Computed values

We ran r²SCAN with HSE06 band edges on interstitial Ga in Ga4TiO8 (C2/m) (in the growth that favours it most) (remark: further charges may be stable) and found that its formation energy with the Fermi level at midgap is -1.61 eV.